Calculated properties

Compound  Symmetry  System  Functional  Result  measured
ordered Rb0.25K0.75Te  #25  -  HSE06  calculated band gap 1.1 eV  -
Zr3ZnS  Cmcm  -  r2SCAN  reflectance (450 nm) 47 %; reflectance (550 nm) 49 %; reflectance (633 nm) 52 %; reflectance (650 nm) 52 %  -
Ba2Cu2GaF12  #2  -  r2SCAN shifted to the HSE06 gap  refractive index at 589 nm (at 56° from b) 1.38; refractive index at 589 nm (at 15° from a) 1.66; refractive index at 589 nm (at 33° from c) 1.73  -
SnTe  Cmcm  -  r2SCAN+rVV10  absorption of a small sphere in water (400 to 700 nm) 7.4 μm²/μm³; absorption of a small sphere in water (700 to 1350 nm) 1.4 μm²/μm³  -
wurtzite beryllium oxide  #186  -  r2SCAN  rms displacement along one axis at 0 K (Be) 0.055 Å; rms displacement along one axis at 0 K (O) 0.046 Å  -
Sc6Mo7  #166  -  r2SCAN  resistivity times mean free path along worst axis 25.4 ×10⁻¹⁶ Ω m²  -
Sm5Ga3  #130  -  r2SCAN  permittivity at 633 nm (ε1) -6.7; permittivity at 633 nm (ε2) 14  -
Zr5N4  I4/m  -  r2SCAN  logarithmic mean energy of the phonons that couple in r2SCAN 27.1 meV; London penetration depth without defects in r2SCAN 64 nm; coherence length without defects 27 nm; spread of the superconducting gap over the Fermi surface in r2SCAN 61 %; product of λ and the phonons' mean square energy in r2SCAN 1099 meV²  -
NH4In(C2O4)2·2H2O  #180  -  r2SCAN+rVV10  electrons per atom (filled shells, In 5p) 0.8; band centre from the valence band top (filled shells, In 5p) -5.42 eV; electrons per atom (filled shells, C 2p) 1.9; band centre from the valence band top (filled shells, C 2p) -6.10 eV; electrons per atom (filled shells, O 2p) 4.7; band centre from the valence band top (filled shells, O 2p) -2.99 eV  -
CmHI2  #160  -  HSE06  calculated least direct gap 3.76 eV; calculated band gap with spin-orbit coupling 3.30 eV  -
TiFe2Co5(100)  #139  9.6 Å thin film  PET-OMat-S (machine-learned potential)  surface energy 2.3 J/m²  -
orthorhombic calcium chloride  #58  at T = 300 K  r2SCAN+rVV10  lattice thermal conductivity 2.5 W/(m K); isotopically pure lattice thermal conductivity 2.6 W/(m K); lattice thermal conductivity in 100 nm grains 2.2 W/(m K); lattice thermal diffusivity 1.8 mm²/s; isochoric heat capacity 1.43 MJ/(m³ K); heat capacity weighted anharmonic linewidth percent of frequency 3.2  thermal conductivity = 0.04 W/(cm K)
europium(II) hydride  #194  -  r2SCAN  reflectance (450 nm) 11 %; reflectance (550 nm) 18 %; reflectance (633 nm) 22 %; reflectance (650 nm) 23 %  -
CoAl6Si2  P-62m  (0001) surface, ending in Al3Si2 over CoAl3 and, on the other side, ending in CoAl3 over Al3Si2  r2SCAN  mean surface energy 1.41 J/m²; mean tensile surface stress averaged over directions 0.5 N/m  -
Li6MnFe3(PO4)6  #1  -  r2SCAN+U  other spins edge below the valence band top 0.50 eV; other spins edge above the conduction band bottom 0.77 eV  -
LiZnPO4·H2O  Pna21  -  r2SCAN  rms displacement along one axis at 298 K (Li) 0.133 Å; rms displacement along one axis at 298 K (Zn) 0.112 Å; rms displacement along one axis at 298 K (H) 0.273 Å; rms displacement along one axis at 298 K (P) 0.099 Å; rms displacement along one axis at 298 K (O) 0.138 Å  -